Q: What does DFT-r2SCAN give for intermetallic Mg5Ir2Cu (Pbam)?
A: The energy above hull is 100 meV/atom, the cohesive energy is 3.56 eV/atom, the states at Fermi level is 0.37 per eV per atom, the unenhanced Sommerfeld coefficient is 6.88 mJ/(mol K²), the density is 7.40 g/cm³ and the formation energy with spin-orbit coupling is -0.204 eV/atom.

Task: estimate the DFT-r2SCAN result for the barium yttrium fluoride Ba2YF8 (C2/m).
Answer: energy above hull 94 meV/atom, cohesive energy 5.24 eV/atom, states at Fermi level 0.73 per eV per atom, unenhanced Sommerfeld coefficient 18.8 mJ/(mol K²) and density 5.14 g/cm³

Q: What does r²SCAN+rVV10 give for In3AsSe3 (Pmn21)?
A: The isochoric heat capacity (50 K) is 72.8 J/(mol K), the isochoric heat capacity (100 K) is 123.9 J/(mol K), the isochoric heat capacity (200 K) is 158.2 J/(mol K), the isochoric heat capacity (298 K) is 166.6 J/(mol K), the isochoric heat capacity (600 K) is 172.9 J/(mol K) and the isochoric heat capacity (1000 K) is 173.6 J/(mol K).

Q: What does DFT-r2SCAN give for the strontium gallium nitride Sr3Ga2N4 (Pnna)?
A: The isochoric heat capacity (50 K) is 43.2 J/(mol K), the isochoric heat capacity (100 K) is 97.2 J/(mol K), the isochoric heat capacity (200 K) is 158.4 J/(mol K), the isochoric heat capacity (298 K) is 186.3 J/(mol K), the isochoric heat capacity (600 K) is 213.3 J/(mol K) and the isochoric heat capacity (1000 K) is 220.5 J/(mol K).

Q: What does harmonic phonons (r²SCAN+U, with PBEsol+U's Born charges) give for Mg4WO5 (I4/m)?
A: The most imaginary phonon (negative, or 0 if there is none) by r2SCAN+U is 0 cm⁻¹, the top of the phonon spectrum by r2SCAN+U is 722 cm⁻¹, the mean phonon frequency by r2SCAN+U is 360 cm⁻¹, the ratio of the lowest phonon gap's upper edge to its lower (1 if there is no gap) by r2SCAN+U is 1.03, the zero-point energy by r2SCAN+U is 67.0 meV per atom and the vibrational entropy at 298 K by r2SCAN+U is 165 J/(mol K).

Task: estimate the PBEsol+DMFT result for La2TiZnAs2O2 (P-4m2) (uniaxial strain ε = +0.75% along [100]).
Answer: electronic heat capacity coefficient γ 13.288 mJ/(mol K²)

Task: estimate the PET-MAD, harmonic, at constant volume, on a structure that the potential relaxed and DFT didn't result for the barium yttrium sulfide Ba2Y2S5 (P21/m).
Answer: harmonic heat capacity at 298 K by a learned potential 210.6 J/(mol K)

Task: estimate the DFT-r2SCAN result for the rhodium titanium telluride RhTi2Te4 (C2/m).
Answer: energy above hull 59 meV/atom, cohesive energy 4.12 eV/atom, states at Fermi level 0.47 per eV per atom, unenhanced Sommerfeld coefficient 7.84 mJ/(mol K²), density 7.12 g/cm³ and formation energy with spin-orbit coupling -0.703 eV/atom

Q: What does DFT-r2SCAN give for the nickel gallium germanide Ni4GaGe (Pmc21)?
A: The energy above hull is 0.0 meV/atom, the cohesive energy is 4.53 eV/atom, the states at Fermi level is 0.36 per eV per atom, the unenhanced Sommerfeld coefficient is 5.16 mJ/(mol K²) and the density is 9.12 g/cm³.

Q: What does r²SCAN+rVV10 give for ordered Ba0.8Ca0.2Te (R-3m)?
A: The isochoric heat capacity (50 K) is 29.8 J/(mol K), the isochoric heat capacity (100 K) is 43.2 J/(mol K), the isochoric heat capacity (200 K) is 48.0 J/(mol K), the isochoric heat capacity (298 K) is 49.0 J/(mol K), the isochoric heat capacity (600 K) is 49.6 J/(mol K) and the isochoric heat capacity (1000 K) is 49.8 J/(mol K).

Task: estimate the PBEsol+DMFT result for intermetallic Pt5Pd (P4/mmm).
Answer: electronic heat capacity coefficient γ 25.854 mJ/(mol K²)

Task: estimate the DFT-r2SCAN result for the scandium bismuth phosphide Sc6BiP4 (Cmcm).
Answer: energy above hull 0.0 meV/atom, cohesive energy 5.08 eV/atom, states at Fermi level 0.35 per eV per atom, unenhanced Sommerfeld coefficient 9.0 mJ/(mol K²), density 4.38 g/cm³ and formation energy with spin-orbit coupling -1.435 eV/atom